Computed values

1. orthorhombic K2ZnSi2O6 in C2221, orthorhombic: r²SCAN electronic permittivity 2.55, ionic permittivity 4.92, refractive index 1.60, birefringence 0.017, reflectance below the gap 0.053, electronic polarisability 12.8 Å³ per formula unit
2. Ba2Pd4AgSb3 in P-4m2: r²SCAN density 8.13 g/cm³
3. rhombohedral K2RhOs3O12 in R-3m, rhombohedral: HSE06 sizes of the largest moments within atomic spheres (Os) 0.73 μB
4. orthorhombic CsHoCdTe3 in Cmcm, orthorhombic, H in an interstitial position, optimal growth conditions for forming the defect: r2SCAN+rVV10 with HSE06 band edges (remark: further charges may be stable) formation energy with Fermi level at valence band top (charge +1) 1.03 eV, formation energy with Fermi level at valence band top (charge -1) 2.93 eV
5. CsNiInCl6 in P312: r2SCAN+U+rVV10 electron mass (in the ab plane) 29 m_e, electron mass (along c) 50 m_e
6. Hf2Al5Si in P-4m2, (113) surface: r²SCAN work function 4.06 eV
7. Zn2GeF6 in P-31m, electrons: r2SCAN with spin–orbit coupling Seebeck coefficient at 600 K (doping 1e+18 per cm³) -530 μV/K, Seebeck coefficient at 600 K (doping 1e+19 per cm³) -333 μV/K, Seebeck coefficient at 600 K (doping 1e+20 per cm³) -152 μV/K, Seebeck coefficient at 600 K (doping 1e+21 per cm³) -49 μV/K
8. monoclinic Ba4Bi2ScTaO12 in P2/m, monoclinic, gap: G0W0: the Bethe-Salpeter equation (on r2SCAN's bands) binding energy of the lowest singlet exciton by the Bethe-Salpeter equation 0.299 eV, total oscillator strength of the first bright exciton 1.48 per nm³, best-polarised oscillator strength of the first bright exciton 4.4 per nm³
9. MgB2 (10-11) with a Ta2Ni (110) overlayer: r2SCAN+rVV10 work of separation 4.46 J/m², shortest distance across 2.21 Å, contact potential 0.38 eV
10. Li2BaAsP in I4mm: AM05 volume 20.5 Å³ per atom
11. triclinic Sr2Cu(HSeO3)2(SeO3)2 in P-1, triclinic: r²SCAN bulk over shear modulus 1.85, longitudinal sound speed 4.02 km/s, transverse sound speed 2.26 km/s, mean sound speed 2.51 km/s, Debye temperature 308 K, minimum lattice thermal conductivity 0.81 W/(m K)
12. monoclinic C26H39Cl2N2O4Y in C2, monoclinic: r2SCAN+rVV10 gap slope with pressure -62.2 meV/GPa, computed gap slope with log volume 0.73 eV, computed least direct gap slope with log volume 0.53 eV, hydrostatic bulk modulus 11.8 GPa
13. tetragonal Sc2Ti2Ge2C in I4/mmm, tetragonal: r²SCAN states at the Fermi level per eV per atom of its element (Sc 3d) 0.65, states at the Fermi level per eV per atom of its element (Ti 3d) 0.94, states at the Fermi level per eV per atom of its element (Ge 4s) 0.006, states at the Fermi level per eV per atom of its element (Ge 4p) 0.096, states at the Fermi level per eV per atom of its element (C 2p) 0.063
14. CsLi2As in Pmmn: PBEsol (remark: without LO-TO splitting) top optical phonon 445 cm⁻¹
15. tetragonal Y5BTe4 in I4, tetragonal: r2SCAN+rVV10 elastic constant (C16) -10.5 GPa
16. tetragonal V3Mo2Pd in P4/mmm, tetragonal: r²SCAN computed band gap 0.00 eV
17. LuAlTa2O8 in P2/m, on the lattice of ScAlTa2O8: HSE06 mean distance to the nearest neighbour 1.943 Å, mean distance from the Lu site to its 6 nearest neighbours 2.157 Å
18. orthorhombic MnGaB(110) slab in Cmmm, orthorhombic, 11.1 Å thick film: MACE-MPA-0 (machine-learned potential) surface energy 2.05 J/m²
19. rhombohedral La2Mg16Ga in R3m, rhombohedral: r²SCAN energy of formation -0.11 eV per atom
20. amorphous Si0.5Al0.29Hf0.21O1.855: r2SCAN+rVV10 (remark: a learned potential made the glass) mean Born charge (Al) 2.82 e, mean Born charge (Hf) 4.43 e, mean Born charge (O) -1.82 e, mean Born charge (Si) 3.29 e
21. monoclinic Sb4Te3Se3 in Cm, monoclinic: vdW-DF-cx density 6.30 g/cm³, energy above competing phases -1 meV/atom
22. tetragonal La2MgRh4Sb3 in P-4m2, tetragonal: r²SCAN nearest neighbours (Rh–Sb) 2.57 Å, nearest neighbours (Mg–Rh) 2.64 Å, nearest neighbours (La–Rh) 3.36 Å
23. monoclinic Sr2VBr6 in C2/m, monoclinic, temperature: 300: r2SCAN+U+rVV10 share of the heat-carrying phonons' scattering that is by four-phonon collisions at 300 K by the Boltzmann equation in r2SCAN+U 10.0 %, free path beyond which half of the heat is carried at 300 K by the Boltzmann equation in r2SCAN+U 23.9 nm
24. monoclinic SrDyF5 in C2/c, monoclinic: r²SCAN mean electron mass 0.83 electron masses
25. orthorhombic Pb2CuO2F2 in Fmmm, orthorhombic: PBEsol density of states within about 0.4 eV of the Fermi level 0.336 states/eV per atom
26. K2Gd4Cu4S9 in C2/m: r²SCAN electron density of states mass 1.4 m_e, effective density of conduction states at 300 K 4e+19 per cm³, distance to the next conduction band of its spin 0.63 eV, hole mass 1.4 m_e, hole density of states mass 2.1 m_e, effective density of valence states at 300 K 7.4e+19 per cm³
27. rhombohedral Ag4Bi3InS8 in R-3m, rhombohedral: HSE06 with spin–orbit coupling undoped conductivity over relaxation time (a, 300 K) 0.42 ×10¹⁸ per Ω m s, undoped conductivity over relaxation time (a, 600 K) 2.1 ×10¹⁸ per Ω m s, undoped conductivity over relaxation time (a, 900 K) 4.7 ×10¹⁸ per Ω m s, undoped conductivity over relaxation time (c, 300 K) 0.33 ×10¹⁸ per Ω m s, undoped conductivity over relaxation time (c, 600 K) 1.7 ×10¹⁸ per Ω m s, undoped conductivity over relaxation time (c, 900 K) 3.9 ×10¹⁸ per Ω m s
28. trigonal Cu15Zn20FeS36 in P3m1, trigonal: r²SCAN largest atomic moment 3.44 μB, magnetisation 0.03 T, size of the spin polarisation at Fermi level 10 %, lead of parallel spins over the best other order 6 meV per magnetic atom
29. rhombohedral InAu2Sb in R-3m, rhombohedral: PBEsol bulk modulus 86 GPa
30. tetragonal HoRhIn5 in P4/mmm, tetragonal: r²SCAN plasma frequency 4.94 eV, rms Fermi velocity 8.35 ×10⁵ m/s, resistivity times mean free path 17.9 ×10⁻¹⁶ Ω m², lowest plasma frequency 4.09 eV, highest plasma frequency 5.31 eV, resistivity times mean free path along best axis 15.8 ×10⁻¹⁶ Ω m²
31. trigonal barium zincate in P3121, trigonal: r²SCAN elastic constant (C11) 139 GPa, elastic constant (C12) 74.5 GPa, elastic constant (C13) 69.1 GPa, elastic constant (C33) 134 GPa, elastic constant (C44) 42.2 GPa, elastic constant (C14) -0.7 GPa
32. orthorhombic FeCo3 in Immm, orthorhombic: r²SCAN elastic constant (C44) 68.4 GPa, elastic constant (C55) 155 GPa, elastic constant (C66) 154 GPa